{"formula": "CaO2", "sg": "C2/c, monoclinic", "xc": "r2SCAN, harmonic", "edge wavenumber ratio ν_high/ν_low for the first gap in the r2SCAN lattice vibration spectrum (1 in the absence of a gap)": 1.72, "zero-point energy (r2SCAN) [meV per atom]": 62.3, "r²SCAN-calculated S_vib at 298 K [J/(mol K)]": 58.8}
{"formula": "La6Sn3O2", "sg": "I4/mmm, tetragonal", "xc": "r2SCAN+rVV10, harmonic", "edge wavenumber ratio ν_high/ν_low for the first gap in the r2SCAN lattice vibration spectrum (1 in the absence of a gap)": 1.42, "zero-point energy (r2SCAN) [meV per atom]": 24.8, "r²SCAN-calculated S_vib at 298 K [J/(mol K)]": 446}
{"formula": "NaBa2Y3Ag3Te9", "sg": "Cmcm, orthorhombic", "xc": "r2SCAN, harmonic", "edge wavenumber ratio ν_high/ν_low for the first gap in the r2SCAN lattice vibration spectrum (1 in the absence of a gap)": 1, "zero-point energy (r2SCAN) [meV per atom]": 17.3, "r²SCAN-calculated S_vib at 298 K [J/(mol K)]": 859}
{"formula": "Sc2TeS2", "sg": "Immm, orthorhombic", "xc": "r2SCAN, harmonic", "edge wavenumber ratio ν_high/ν_low for the first gap in the r2SCAN lattice vibration spectrum (1 in the absence of a gap)": 1.04, "zero-point energy (r2SCAN) [meV per atom]": 35.9, "r²SCAN-calculated S_vib at 298 K [J/(mol K)]": 158.5}
{"formula": "Ni3Si4", "sg": "R-3m", "case": "element: Ni", "xc": "r2SCAN, harmonic", "edge wavenumber ratio ν_high/ν_low for the first gap in the r2SCAN lattice vibration spectrum (1 in the absence of a gap)": 1, "zero-point energy (r2SCAN) [meV per atom]": 48.2, "r²SCAN-calculated S_vib at 298 K [J/(mol K)]": 163.8, "r2SCAN Ni-projected mean phonon frequency ⟨ω⟩ [cm⁻¹]": 219, "average force constant of the Ni atoms from the r2SCAN meta-GGA [N/m]": 198, "1D u_rms(Ni) at 0 K (r2SCAN) [Å]": 0.0404}
{"formula": "SiO2", "sg": "I-42d", "xc": "r2SCAN, harmonic", "edge wavenumber ratio ν_high/ν_low for the first gap in the r2SCAN lattice vibration spectrum (1 in the absence of a gap)": 1.07, "zero-point energy (r2SCAN) [meV per atom]": 105.6, "r²SCAN-calculated S_vib at 298 K [J/(mol K)]": 41.7, "observed": "SiO2 (phase not stated): standard entropy 41.5 J/(mol K) (298 K)"}
{"formula": "orthorhombic Sc2W3O12", "xc": "r2SCAN, harmonic", "edge wavenumber ratio ν_high/ν_low for the first gap in the r2SCAN lattice vibration spectrum (1 in the absence of a gap)": 1.1, "zero-point energy (r2SCAN) [meV per atom]": 71.3, "r²SCAN-calculated S_vib at 298 K [J/(mol K)]": 389}
{"formula": "Y2Th4SnSe12", "sg": "C2/m, monoclinic", "xc": "r2SCAN+rVV10, harmonic", "edge wavenumber ratio ν_high/ν_low for the first gap in the r2SCAN lattice vibration spectrum (1 in the absence of a gap)": 1, "zero-point energy (r2SCAN) [meV per atom]": 22.5, "r²SCAN-calculated S_vib at 298 K [J/(mol K)]": 798}